r2SCAN+U gives barium nickel tungstate(111) surface (Fm3̄m, no. 225) (outermost layer a half-occupied layer of Ni, subsurface BaO₃) an E_surf of 1.1 J/m^2.
r2SCAN gives scandium monoselenide(101̄0) surface (P6₃/mmc, no. 194) an E_surf of 0.8 J/m^2.
SevenNet-l3i5 (machine-learned potential) predicts that the (100) surface of CuAl2-type Ta2Ni (I4/mcm) (12.3 Å film) has an E_surf of 2.2 J/m^2.
r2SCAN predicts that the (111) surface of PrO (Fm-3m) (ending in half a plane of Pr over O) has an E_surf of 1.4 J/m^2.
r2SCAN gives the (100) surface of LiVO3 (P21/c) (remark: perhaps lowered by a distortion) an E_surf of 0.5 J/m^2.
r2SCAN+rVV10 gives RbGe₃As₃(001) surface (Pnma, no. 62) an E_surf of 0.4 J/m^2.
r2SCAN predicts that SrZn₁₁(101) surface (I4₁/amd, no. 141) (outermost layer a half-occupied layer of Zn, subsurface 2 Zn) has an E_surf of 1.2 J/m^2.
r2SCAN gives the (041) surface of TmTaB4 (Pbam) an E_surf of 2.4 J/m^2.